orthorhombic Ca₂NbN₃ [No. 36] was studied in DFT-r2SCAN, where its vibrational Helmholtz free energy at 50 K equals 67 meV atom⁻¹, its vibrational Helmholtz free energy at 100 K equals 65 meV atom⁻¹, its vibrational Helmholtz free energy at 200 K equals 57 meV atom⁻¹, its vibrational Helmholtz free energy at 298 K equals 41 meV atom⁻¹, its vibrational Helmholtz free energy at 600 K equals -44 meV atom⁻¹ and its vibrational Helmholtz free energy at 1000 K equals -211 meV atom⁻¹.
SrPdVO5 [P-1] was studied in DFT-r2SCAN, where its vibrational Helmholtz free energy at 50 K equals 66 meV atom⁻¹, its vibrational Helmholtz free energy at 100 K equals 64 meV atom⁻¹, its vibrational Helmholtz free energy at 200 K equals 54 meV atom⁻¹, its vibrational Helmholtz free energy at 298 K equals 36 meV atom⁻¹, its vibrational Helmholtz free energy at 600 K equals -56 meV atom⁻¹ and its vibrational Helmholtz free energy at 1000 K equals -233 meV atom⁻¹.
Within r2SCAN+rVV10, Tl2Sr3I8 [C2/m] is found to have a vibrational Helmholtz free energy at 50 K of 9 meV atom⁻¹, a vibrational Helmholtz free energy at 100 K of -4 meV atom⁻¹, a vibrational Helmholtz free energy at 200 K of -46 meV atom⁻¹, a vibrational Helmholtz free energy at 298 K of -99 meV atom⁻¹, a vibrational Helmholtz free energy at 600 K of -309 meV atom⁻¹ and a vibrational Helmholtz free energy at 1000 K of -648 meV atom⁻¹.
Within DFT-r2SCAN, orthorhombic SrMg₂Pd [No. 63] is found to have a vibrational Helmholtz free energy at 50 K of 26 meV atom⁻¹, a vibrational Helmholtz free energy at 100 K of 20 meV atom⁻¹, a vibrational Helmholtz free energy at 200 K of -2 meV atom⁻¹, a vibrational Helmholtz free energy at 298 K of -37 meV atom⁻¹, a vibrational Helmholtz free energy at 600 K of -185 meV atom⁻¹ and a vibrational Helmholtz free energy at 1000 K of -441 meV atom⁻¹.
Within DFT-r2SCAN, tetragonal MnGa₂ [No. 123] is found to have a vibrational Helmholtz free energy at 50 K of 32 meV atom⁻¹, a vibrational Helmholtz free energy at 100 K of 29 meV atom⁻¹, a vibrational Helmholtz free energy at 200 K of 11 meV atom⁻¹, a vibrational Helmholtz free energy at 298 K of -18 meV atom⁻¹, a vibrational Helmholtz free energy at 600 K of -148 meV atom⁻¹ and a vibrational Helmholtz free energy at 1000 K of -381 meV atom⁻¹.
Within DFT-r2SCAN, tetragonal La₂Ag₂O₂SeS [No. 99] is found to have a vibrational Helmholtz free energy at 50 K of 33 meV atom⁻¹, a vibrational Helmholtz free energy at 100 K of 28 meV atom⁻¹, a vibrational Helmholtz free energy at 200 K of 7 meV atom⁻¹, a vibrational Helmholtz free energy at 298 K of -25 meV atom⁻¹, a vibrational Helmholtz free energy at 600 K of -164 meV atom⁻¹ and a vibrational Helmholtz free energy at 1000 K of -408 meV atom⁻¹.
Within DFT-r2SCAN, orthorhombic Ho₃GaO₆ [No. 36] is found to have a vibrational Helmholtz free energy at 50 K of 61 meV atom⁻¹, a vibrational Helmholtz free energy at 100 K of 59 meV atom⁻¹, a vibrational Helmholtz free energy at 200 K of 49 meV atom⁻¹, a vibrational Helmholtz free energy at 298 K of 31 meV atom⁻¹, a vibrational Helmholtz free energy at 600 K of -61 meV atom⁻¹ and a vibrational Helmholtz free energy at 1000 K of -239 meV atom⁻¹.
AlTaO4 [C2/m] was studied in DFT-r2SCAN, where its vibrational Helmholtz free energy at 50 K equals 80 meV atom⁻¹, its vibrational Helmholtz free energy at 100 K equals 79 meV atom⁻¹, its vibrational Helmholtz free energy at 200 K equals 73 meV atom⁻¹, its vibrational Helmholtz free energy at 298 K equals 60 meV atom⁻¹, its vibrational Helmholtz free energy at 600 K equals -12 meV atom⁻¹ and its vibrational Helmholtz free energy at 1000 K equals -162 meV atom⁻¹.
Within r2SCAN+rVV10, orthorhombic Ag₂HgSnSe₄ [No. 31] is found to have a vibrational Helmholtz free energy at 50 K of 18 meV atom⁻¹, a vibrational Helmholtz free energy at 100 K of 9 meV atom⁻¹, a vibrational Helmholtz free energy at 200 K of -23 meV atom⁻¹, a vibrational Helmholtz free energy at 298 K of -67 meV atom⁻¹, a vibrational Helmholtz free energy at 600 K of -244 meV atom⁻¹ and a vibrational Helmholtz free energy at 1000 K of -540 meV atom⁻¹.
orthorhombic Na₂AuBi [No. 63] was studied in r2SCAN+rVV10, where its vibrational Helmholtz free energy at 50 K equals 17 meV atom⁻¹, its vibrational Helmholtz free energy at 100 K equals 8 meV atom⁻¹, its vibrational Helmholtz free energy at 200 K equals -24 meV atom⁻¹, its vibrational Helmholtz free energy at 298 K equals -68 meV atom⁻¹, its vibrational Helmholtz free energy at 600 K equals -246 meV atom⁻¹ and its vibrational Helmholtz free energy at 1000 K equals -543 meV atom⁻¹.
Within r2SCAN+rVV10, Y2MgSe4 [Fd-3m] is found to have a vibrational Helmholtz free energy at 50 K of 27 meV atom⁻¹, a vibrational Helmholtz free energy at 100 K of 23 meV atom⁻¹, a vibrational Helmholtz free energy at 200 K of 2 meV atom⁻¹, a vibrational Helmholtz free energy at 298 K of -31 meV atom⁻¹, a vibrational Helmholtz free energy at 600 K of -174 meV atom⁻¹ and a vibrational Helmholtz free energy at 1000 K of -423 meV atom⁻¹.
pyrite-type palladium dinitride [No. 205] was studied in DFT-r2SCAN, where its vibrational Helmholtz free energy at 50 K equals 78 meV atom⁻¹, its vibrational Helmholtz free energy at 100 K equals 77 meV atom⁻¹, its vibrational Helmholtz free energy at 200 K equals 67 meV atom⁻¹, its vibrational Helmholtz free energy at 298 K equals 50 meV atom⁻¹, its vibrational Helmholtz free energy at 600 K equals -37 meV atom⁻¹ and its vibrational Helmholtz free energy at 1000 K equals -206 meV atom⁻¹.
ordered inverse spinel magnesium gallium oxide [No. 91] was studied in DFT-r2SCAN, where its vibrational Helmholtz free energy at 50 K equals 75 meV atom⁻¹, its vibrational Helmholtz free energy at 100 K equals 74 meV atom⁻¹, its vibrational Helmholtz free energy at 200 K equals 68 meV atom⁻¹, its vibrational Helmholtz free energy at 298 K equals 56 meV atom⁻¹, its vibrational Helmholtz free energy at 600 K equals -17 meV atom⁻¹ and its vibrational Helmholtz free energy at 1000 K equals -167 meV atom⁻¹.
cubic Tl₂PdCl₆ [No. 225] was studied in r2SCAN+rVV10, where its vibrational Helmholtz free energy at 50 K equals 26 meV atom⁻¹, its vibrational Helmholtz free energy at 100 K equals 18 meV atom⁻¹, its vibrational Helmholtz free energy at 200 K equals -9 meV atom⁻¹, its vibrational Helmholtz free energy at 298 K equals -47 meV atom⁻¹, its vibrational Helmholtz free energy at 600 K equals -207 meV atom⁻¹ and its vibrational Helmholtz free energy at 1000 K equals -478 meV atom⁻¹.
rhombohedral BaMg₂V₂O₈ [No. 148] was studied in DFT-r2SCAN, where its vibrational Helmholtz free energy at 50 K equals 73 meV atom⁻¹, its vibrational Helmholtz free energy at 100 K equals 71 meV atom⁻¹, its vibrational Helmholtz free energy at 200 K equals 63 meV atom⁻¹, its vibrational Helmholtz free energy at 298 K equals 47 meV atom⁻¹, its vibrational Helmholtz free energy at 600 K equals -37 meV atom⁻¹ and its vibrational Helmholtz free energy at 1000 K equals -202 meV atom⁻¹.
orthorhombic FeNi₅ [No. 65] was studied in DFT-r2SCAN, where its vibrational Helmholtz free energy at 50 K equals 39 meV atom⁻¹, its vibrational Helmholtz free energy at 100 K equals 38 meV atom⁻¹, its vibrational Helmholtz free energy at 200 K equals 25 meV atom⁻¹, its vibrational Helmholtz free energy at 298 K equals 2 meV atom⁻¹, its vibrational Helmholtz free energy at 600 K equals -109 meV atom⁻¹ and its vibrational Helmholtz free energy at 1000 K equals -316 meV atom⁻¹.